Simulation summary

At the HSE06 level, barium ruthenate (BaRuO3) [Imma] (remark: doubtful; another spin order may be lower) shows a total spin moment per formula unit of 2.00 μB.